At the DFT-r2SCAN level, BaCaCr2O8 (P-3m1, trigonal) shows an energy offset between the first and second valence bands of 0.05 eV.

According to DFT-r2SCAN, Be2InO2(PO4) (C2/c, monoclinic) has an energy offset between the first and second valence bands of 0.00 eV.